First-principles data

r²SCAN+rVV10 gives Ag$_{2}$BiGeTe$_{4}$ (space group I$\bar{4}$2m) a maximum ρλ over the transport axes of 388 ×10⁻¹⁶ Ω m².
r2SCAN predicts that ScCrAl$_{5}$ (space group P4/mmm) has a maximum ρλ over the transport axes of 54.5 ×10⁻¹⁶ Ω m².
r²SCAN+rVV10 predicts that AgSnSi$_{2}$Te$_{6}$ (space group C2/c) has a maximum ρλ over the transport axes of 97.6 ×10⁻¹⁶ Ω m².
r2SCAN gives Hf$_{2}$NiN (space group Cmcm) a maximum ρλ over the transport axes of 16.9 ×10⁻¹⁶ Ω m².
r2SCAN gives RhPt$_{3}$Si$_{4}$ (space group Pm) a maximum ρλ over the transport axes of 23.5 ×10⁻¹⁶ Ω m².
r2SCAN gives Ti$_{11}$Rh$_{9}$Pt$_{4}$ (space group Cmmm) a maximum ρλ over the transport axes of 49.0 ×10⁻¹⁶ Ω m² and a transport spin polarization P$_{t}$ of -5 %.
r2SCAN predicts that AgPdSe$_{3}$ (space group C2/m) has a maximum ρλ over the transport axes of 111 ×10⁻¹⁶ Ω m².
r2SCAN gives SrIr2Si2 (space group Fddd) a maximum ρλ over the transport axes of 66.6 ×10⁻¹⁶ Ω m².
r2SCAN gives CrNiRh$_{6}$ (space group P4/mmm) a maximum ρλ over the transport axes of 6.08 ×10⁻¹⁶ Ω m² and a transport spin polarization P$_{t}$ of -35 %.
r2SCAN predicts that YNi$_{4}$Si (space group Cmmm) has a maximum ρλ over the transport axes of 15.1 ×10⁻¹⁶ Ω m².
r2SCAN gives La$_{3}$Cu$_{2}$Ag (space group P4/mmm) a maximum ρλ over the transport axes of 16.6 ×10⁻¹⁶ Ω m².
r2SCAN predicts that Pt$_{3}$In (space group I4/mmm) has a maximum ρλ over the transport axes of 30.8 ×10⁻¹⁶ Ω m².